Simulation summary

| formula | space group | theory | remark | result |
|---|---|---|---|---|
| K3TlF4 | I4/mmm | r²SCAN | - | unit cell volume (16 atoms) 314.7 Å³ |
| Ti6C | P-31m | PBEsol | - | conventional cell volume (Z = 1) 107.4 Å³; volume per atom 15.35 Å³ |
| CeHgV2O8 | I-4m2 | r²SCAN | - | unit cell volume 329.8 Å³; number of formula units Z 2 |
| Li2BeSi | Imm2 | HSE06 | - | conventional cell volume (Z = 2) 93.00 Å³; volume per atom 11.62 Å³ |
| barium pentatitanate | P21/c, no. 14 | HSE06+D3 | - | cell volume (Z = 4) 779.3 Å³ |
| cadmium lead antimonide CdPbSb2 | I-42d, no. 122 | HSE06 | - | unit-cell volume 583.6 Å³; number of formula units Z 4 |
| MgHg2 intermetallic | I4/mmm, no. 139 | r²SCAN | - | volume of the conventional unit cell 130.4 Å³; number of atoms in the cell 6 |
| tantalum niobium silicide TaNbSi | P3m1, no. 156 | PBEsol | - | unit cell volume (Z = 1) 51.59 Å³; volume per atom 17.20 Å³ |
| vanadium selenide V2Se3 | P-1, no. 2 | r²SCAN | not the ground state | volume of the conventional unit cell 402.9 Å³; number of formula units Z 4 |
| Pb5 S1 Se4 | I4/mmm, no. 139 | MACE-MPA-0 (machine-learned potential) | - | unit-cell volume (20 atoms) 593.3 Å³ |
| molybdenum chromium arsenide MoCrAs4 | Cm, no. 8 | r2SCAN+rVV10 | - | unit-cell volume (Z = 2) 191.1 Å³ |
| potassium cobalt platinum oxide KCoPt2O6 | P-31m, no. 162 | r2SCAN+U | - | volume of the unit cell 150.6 Å³; number of formula units Z 1; volume per atom 15.06 Å³ |